First-principles data

According to HSE06 with spin–orbit coupling, electrons in the conduction band of potassium thiotellurite (K₂TeS₃) in P2₁/c has a Seebeck coefficient S at T = 900 K and doping concentration 1e+18 cm⁻³ of -685 uV/K, a Seebeck coefficient S at T = 900 K and doping concentration 1e+19 cm⁻³ of -486 uV/K, a Seebeck coefficient S at T = 900 K and doping concentration 1e+20 cm⁻³ of -287 uV/K and a Seebeck coefficient S at T = 900 K and doping concentration 1e+21 cm⁻³ of -80 uV/K.
According to DFT (r2SCAN), Ca3 Ge2 Mg6 Si3 in P6₃/m has a bulk modulus K of 56 GPa.